When S6 Sn1 Ta1 V1 [P-31c] is calculated with rev-vdW-DF2, the atomic volume is 20 A^3/atom.
When rock-salt YAs [Fm-3m] is calculated with DFT-r2SCAN, the λ is 0.10, the share of the total EPC constant due to the three lowest-frequency phonon branches is 14 %, the superconducting T_c is 0.00 K, the anisotropic superconducting transition temperature is 0.00 K, the electronic heat capacity coefficient renormalised by electron-phonon coupling is 0.39 mJ/(K² mol of formula units) and the D(E_F) including both spins is 0.08 per eV per atom.